Q: What does DFT (r2SCAN) give for G-phase Nb6Co16Ge7?
A: The mass density is 9.09 g/cm³, the energy relative to competing phases is 111 meV/atom, the cohesive energy per atom is 5.09 eV/atom and the electronic density of states at the Fermi level N(EF) is 0.44 per eV per atom.

Task: estimate the DFT (r2SCAN) result for Ba3HfZr2O9 in P-3m1.
Answer: mean force-constant self-term for Ba 93 N/m, mean force-constant self-term for Hf 358 N/m, mean force-constant self-term for Zr 346 N/m and mean force-constant self-term for O 159 N/m